First-principles data

crystal, symmetry, functional, remark, result
CrMn4Ga intermetallic, "C2/m, no. 12", r2SCAN, -, elastic constant (C11) 147 GPa; elastic constant (C12) 66.3 GPa; elastic constant (C13) 44.0 GPa; elastic constant (C22) 122 GPa; elastic constant (C23) 68.3 GPa; elastic constant (C33) 149 GPa
Li2CoSiO4, Pna21, r²SCAN+U, -, elastic constant (C11) 178 GPa; elastic constant (C12) 76.1 GPa; elastic constant (C13) 60.4 GPa; elastic constant (C22) 144 GPa; elastic constant (C23) 58.8 GPa; elastic constant (C33) 162 GPa
CrV(PO4)2F2, "P-1, no. 2", r²SCAN+U, -, elastic constant (C11) 164 GPa; elastic constant (C12) 10.4 GPa; elastic constant (C13) 32.2 GPa; elastic constant (C22) 156 GPa; elastic constant (C23) 35.9 GPa; elastic constant (C33) 152 GPa
V4Al2CN, "P-3m1, no. 164", r2SCAN, -, elastic constant (C11) 352 GPa; elastic constant (C12) 76.5 GPa; elastic constant (C13) 126 GPa; elastic constant (C33) 355 GPa; elastic constant (C44) 159 GPa; elastic constant (C14) -3.8 GPa
MnV2S6 (manganese vanadium sulfide), "C2/m, no. 12", r²SCAN+rVV10, -, elastic constant (C11) 51.2 GPa; elastic constant (C12) 22.5 GPa; elastic constant (C13) 45.7 GPa; elastic constant (C22) 148 GPa; elastic constant (C23) 24.2 GPa; elastic constant (C33) 72.9 GPa
La3Pd2Al4 intermetallic, "C2/m, no. 12", r2SCAN, -, elastic constant (C11) 122 GPa; elastic constant (C12) 56.0 GPa; elastic constant (C13) 35.2 GPa; elastic constant (C22) 128 GPa; elastic constant (C23) 51.8 GPa; elastic constant (C33) 117 GPa
C9H9Br2CuN2, C2/m, r²SCAN+rVV10, -, elastic constant (C11) 24.6 GPa; elastic constant (C12) 5.2 GPa; elastic constant (C13) 17.1 GPa; elastic constant (C22) 33.3 GPa; elastic constant (C23) 6.9 GPa; elastic constant (C33) 30.0 GPa
211 MAX phase Ta2AlC, -, r2SCAN, -, elastic constant (C11) 359 GPa; elastic constant (C12) 134 GPa; elastic constant (C13) 134 GPa; elastic constant (C33) 350 GPa; elastic constant (C44) 162 GPa
Cu2AuZn8 intermetallic, "Imm2, no. 44", r2SCAN, -, elastic constant (C44) 53.8 GPa; elastic constant (C55) 49.4 GPa; elastic constant (C66) 41.2 GPa
Ba2Ni2Ga3 intermetallic, "C2/m, no. 12", r2SCAN, -, elastic constant (C44) 51.3 GPa; elastic constant (C55) 21.7 GPa; elastic constant (C66) 16.3 GPa; elastic constant (C15) -11.1 GPa; elastic constant (C25) 1.1 GPa; elastic constant (C35) 16.6 GPa
BaCaGeS4, "P21/m, no. 11", r²SCAN+rVV10, elastically unstable, elastic constant (C46) -4.7 GPa
CaLaMnNbO6, "Pc, no. 7", r²SCAN+U, -, elastic constant (C44) 83.9 GPa; elastic constant (C55) 70.5 GPa; elastic constant (C66) 56.1 GPa; elastic constant (C15) 2.1 GPa; elastic constant (C25) -5.6 GPa; elastic constant (C35) 6.0 GPa